First-principles data

[RPBE] W2Al (space group P-3m1), (01-11) surface (remark: on (01−11), next to W, at a higher saddle than the lowest, with the bond at 1.22 Å): transition-state energy for splitting N2 in RPBE = 0.142 eV